Simulation summary

[r2SCAN+D4] paraelectric SbSI: maximum phonon frequency ω_max at the Gamma point (no NAC) = 327 cm^-1, frequency ω of the phonon with the highest Raman intensity = 109 cm^-1, Raman scattering efficiency of the strongest peak above 50 cm⁻¹ = 8476.2 10⁻⁹ per cm and steradian, differential Raman cross-section per unit volume summed over all non-LO lines above 50 cm⁻¹ = 21686.3 10⁻⁹ per cm and steradian, area of the strongest Raman peak normalized to the total area above 50 cm⁻¹ (LO phonons omitted) = 39 %